Calculated properties

Formula & Symmetry & Method & Result \\
\hline
Cu3SiS4 & I-42m & r2SCAN & cell volume (16 atoms) 278.6 Å³ \\
K2CuPtCl6 & P21 & r²SCAN+rVV10 & cell volume 498.8 Å³; number of formula units Z 2; volume per atom 24.94 Å³ \\
LuYMgSnO₆ & Pc & r2SCAN & cell volume (20 atoms) 235.6 Å³; volume per atom 11.78 Å³ \\
Pt3Cd & Pm-3m & PBE & cell volume 65.81 Å³; number of formula units Z 1 \\
TlInHfBr₆ & P3̄1c & r²SCAN+rVV10 & cell volume (Z = 2) 644.4 Å³ \\
Y₆Mg₅Si₄ & Immm & r2SCAN & cell volume (30 atoms) 732.0 Å³ \\
Mg₂HgZnSeTe₃ & Pmm2 & HSE06 & cell volume 249.4 Å³; number of formula units Z 1; volume per atom 31.18 Å³ \\
Hg3SnF6 & R-3 & rev-vdW-DF2 & cell volume (hexagonal axes, 30 atoms) 547.5 Å³; volume per atom 18.25 Å³ \\
Cu₂InSn & P4/mmm & PBEsol & cell volume (Z = 1) 70.00 Å³ \\
CuInI3Br & Cm & PBE+D3(BJ) & cell volume (12 atoms) 379.9 Å³ \\
AuAl & P2₁3 & LDA & cell volume (Z = 4) 128.5 Å³ \\
TiTa₂Si₄Ge₂ & P1 & r2SCAN & cell volume (Z = 1) 133.3 Å³ \\